r²SCAN+D3(BJ) run on ZnInPS (R3m), (11-20) surface, 4.0 Å film finished: γ_surf = 0.59 J m⁻²